Task: estimate the r2SCAN+SOC result for hole-type charge carriers in β-ZnP2 in P21/c, No. 14 (remark: The undoped crystal's own electrons and holes change the coefficient by 10 μV/K or more up to 10¹⁸ per cm³ at 900 K, and the second set's often at heavier doping and lower temperature too. Those values hang on the gap, and on giving electrons and holes the same relaxation time. r2SCAN usually makes a gap too narrow. HSE06 gives these bands a gap of 1.45 eV).
Answer: Seebeck coefficient at 900 K and a carrier concentration of 1e+18 cm⁻³ 525 μV/K, Seebeck coefficient at 900 K and a carrier concentration of 1e+19 cm⁻³ 442 μV/K, Seebeck coefficient at 900 K and a carrier concentration of 1e+20 cm⁻³ 251 μV/K and Seebeck coefficient at 900 K and a carrier concentration of 1e+21 cm⁻³ 92 μV/K

Task: estimate the HSE06+SOC result for holes in SrHfO3 in Cmcm.
Answer: Seebeck coefficient at 900 K and a carrier concentration of 1e+18 cm⁻³ 861 μV/K, Seebeck coefficient at 900 K and a carrier concentration of 1e+19 cm⁻³ 662 μV/K, Seebeck coefficient at 900 K and a carrier concentration of 1e+20 cm⁻³ 464 μV/K and Seebeck coefficient at 900 K and a carrier concentration of 1e+21 cm⁻³ 271 μV/K

Task: estimate the r2SCAN+SOC result for holes in Mg3HgSe4 in Pmn21.
Answer: Seebeck coefficient at 900 K and a carrier concentration of 1e+18 cm⁻³ 726 μV/K, Seebeck coefficient at 900 K and a carrier concentration of 1e+19 cm⁻³ 528 μV/K, Seebeck coefficient at 900 K and a carrier concentration of 1e+20 cm⁻³ 332 μV/K and Seebeck coefficient at 900 K and a carrier concentration of 1e+21 cm⁻³ 150 μV/K

Q: What does r2SCAN+SOC give for holes in MgCuAs in P4/nmm (remark: The undoped crystal's own electrons and holes change the coefficient by 10 μV/K or more up to 10¹⁹ per cm³ at 300 K, up to 10²⁰ at 600 K and up to 10²⁰ at 900 K, and the second set's often at heavier doping and lower temperature too. Those values hang on the gap, and on giving electrons and holes the same relaxation time. r2SCAN usually makes a gap too narrow. HSE06 gives these bands a gap of 0.16 eV)?
A: The Seebeck coefficient at 900 K and a carrier concentration of 1e+18 cm⁻³ is 52 μV/K, the Seebeck coefficient at 900 K and a carrier concentration of 1e+19 cm⁻³ is 69 μV/K, the Seebeck coefficient at 900 K and a carrier concentration of 1e+20 cm⁻³ is 152 μV/K and the Seebeck coefficient at 900 K and a carrier concentration of 1e+21 cm⁻³ is 74 μV/K.

Q: What does HSE06+SOC give for hole-type charge carriers in Ag2SrGeSe2S2 in C2, No. 5?
A: The Seebeck coefficient at 900 K and a carrier concentration of 1e+18 cm⁻³ is 525 μV/K, the Seebeck coefficient at 900 K and a carrier concentration of 1e+19 cm⁻³ is 330 μV/K and the Seebeck coefficient at 900 K and a carrier concentration of 1e+20 cm⁻³ is 151 μV/K.

Q: What does HSE06+SOC give for hole-type charge carriers in Ga2CuAgTe2Se2 in C2, No. 5?
A: The Seebeck coefficient at 900 K and a carrier concentration of 1e+18 cm⁻³ is 632 μV/K, the Seebeck coefficient at 900 K and a carrier concentration of 1e+19 cm⁻³ is 440 μV/K, the Seebeck coefficient at 900 K and a carrier concentration of 1e+20 cm⁻³ is 258 μV/K and the Seebeck coefficient at 900 K and a carrier concentration of 1e+21 cm⁻³ is 124 μV/K.

Task: estimate the HSE06+SOC result for mobile electrons in cubic spinel In2ZnO4.
Answer: Seebeck coefficient at 900 K and a carrier concentration of 1e+18 cm⁻³ -453 μV/K, Seebeck coefficient at 900 K and a carrier concentration of 1e+19 cm⁻³ -259 μV/K and Seebeck coefficient at 900 K and a carrier concentration of 1e+20 cm⁻³ -98 μV/K

Task: estimate the HSE06+SOC result for mobile electrons in WCu2O4 in P-1, No. 2 (remark: The electrons are so heavy that they may hop rather than move in bands, which the calculation assumes).
Answer: Seebeck coefficient at 900 K and a carrier concentration of 1e+18 cm⁻³ -793 μV/K, Seebeck coefficient at 900 K and a carrier concentration of 1e+19 cm⁻³ -594 μV/K, Seebeck coefficient at 900 K and a carrier concentration of 1e+20 cm⁻³ -396 μV/K and Seebeck coefficient at 900 K and a carrier concentration of 1e+21 cm⁻³ -197 μV/K

Task: estimate the r2SCAN+SOC result for hole-type charge carriers in SnMgBaSb2 in Cmc21, No. 36 (remark: The undoped crystal's own electrons and holes change the coefficient by 10 μV/K or more up to 10²¹ per cm³ at 300 K, up to 10²¹ at 600 K and up to 10²¹ at 900 K, and the second set's often at heavier doping and lower temperature too. Those values, of which some even have their sign reversed, hang on the overlap, and on giving electrons and holes the same relaxation time. r2SCAN can close a real gap. HSE06 gives these bands no gap).
Answer: Seebeck coefficient at 900 K and a carrier concentration of 1e+18 cm⁻³ -19 μV/K, Seebeck coefficient at 900 K and a carrier concentration of 1e+19 cm⁻³ -19 μV/K, Seebeck coefficient at 900 K and a carrier concentration of 1e+20 cm⁻³ -14 μV/K and Seebeck coefficient at 900 K and a carrier concentration of 1e+21 cm⁻³ 37 μV/K

Q: What does r2SCAN+SOC give for electrons in YAuGe in P63mc (remark: The undoped crystal's own electrons and holes change the coefficient by 10 μV/K or more up to 10²¹ per cm³ at 300 K, up to 10²¹ at 600 K and up to 10²¹ at 900 K, and the second set's often at heavier doping and lower temperature too. Those values hang on the overlap, and on giving electrons and holes the same relaxation time. r2SCAN can close a real gap. HSE06 gives these bands no gap)?
A: The Seebeck coefficient at 900 K and a carrier concentration of 1e+18 cm⁻³ is -5 μV/K, the Seebeck coefficient at 900 K and a carrier concentration of 1e+19 cm⁻³ is -6 μV/K, the Seebeck coefficient at 900 K and a carrier concentration of 1e+20 cm⁻³ is -15 μV/K and the Seebeck coefficient at 900 K and a carrier concentration of 1e+21 cm⁻³ is -74 μV/K.

Q: What does r2SCAN+SOC give for mobile electrons in RbLiB2H8 in Cmc21, No. 36?
A: The Seebeck coefficient at 900 K and a carrier concentration of 1e+18 cm⁻³ is -585 μV/K, the Seebeck coefficient at 900 K and a carrier concentration of 1e+19 cm⁻³ is -388 μV/K, the Seebeck coefficient at 900 K and a carrier concentration of 1e+20 cm⁻³ is -198 μV/K and the Seebeck coefficient at 900 K and a carrier concentration of 1e+21 cm⁻³ is -58 μV/K.

Task: estimate the r2SCAN+SOC result for mobile electrons in Al2MgTe4 in I-4, No. 82.
Answer: Seebeck coefficient at 900 K and a carrier concentration of 1e+18 cm⁻³ -699 μV/K, Seebeck coefficient at 900 K and a carrier concentration of 1e+19 cm⁻³ -501 μV/K, Seebeck coefficient at 900 K and a carrier concentration of 1e+20 cm⁻³ -307 μV/K and Seebeck coefficient at 900 K and a carrier concentration of 1e+21 cm⁻³ -141 μV/K

Q: What does HSE06+SOC give for hole-type charge carriers in Sn2Bi2Te5 in P-3m1, No. 164?
A: The Seebeck coefficient at 900 K and a carrier concentration of 1e+18 cm⁻³ is 92 μV/K, the Seebeck coefficient at 900 K and a carrier concentration of 1e+19 cm⁻³ is 100 μV/K, the Seebeck coefficient at 900 K and a carrier concentration of 1e+20 cm⁻³ is 152 μV/K and the Seebeck coefficient at 900 K and a carrier concentration of 1e+21 cm⁻³ is 93 μV/K.

Task: estimate the HSE06+SOC result for electrons in BaMg(SO4)2 in R-3.
Answer: Seebeck coefficient at 900 K and a carrier concentration of 1e+18 cm⁻³ -561 μV/K, Seebeck coefficient at 900 K and a carrier concentration of 1e+19 cm⁻³ -365 μV/K, Seebeck coefficient at 900 K and a carrier concentration of 1e+20 cm⁻³ -188 μV/K and Seebeck coefficient at 900 K and a carrier concentration of 1e+21 cm⁻³ -97 μV/K

Q: What does HSE06+SOC give for hole-type charge carriers in Ag3NSeO3 in R3c, No. 161?
A: The Seebeck coefficient at 900 K and a carrier concentration of 1e+18 cm⁻³ is 797 μV/K, the Seebeck coefficient at 900 K and a carrier concentration of 1e+19 cm⁻³ is 599 μV/K, the Seebeck coefficient at 900 K and a carrier concentration of 1e+20 cm⁻³ is 400 μV/K and the Seebeck coefficient at 900 K and a carrier concentration of 1e+21 cm⁻³ is 203 μV/K.

Task: estimate the r2SCAN+SOC result for mobile electrons in Ca6Ge2O in Fm-3m, No. 225 (remark: The undoped crystal's own electrons and holes change the coefficient by 10 μV/K or more up to 10¹⁸ per cm³ at 600 K and up to 10¹⁹ at 900 K, and the second set's often at heavier doping and lower temperature too. Those values hang on the gap, and on giving electrons and holes the same relaxation time. r2SCAN usually makes a gap too narrow. HSE06 gives these bands a gap of 0.79 eV).
Answer: Seebeck coefficient at 900 K and a carrier concentration of 1e+18 cm⁻³ -267 μV/K, Seebeck coefficient at 900 K and a carrier concentration of 1e+19 cm⁻³ -274 μV/K, Seebeck coefficient at 900 K and a carrier concentration of 1e+20 cm⁻³ -167 μV/K and Seebeck coefficient at 900 K and a carrier concentration of 1e+21 cm⁻³ -96 μV/K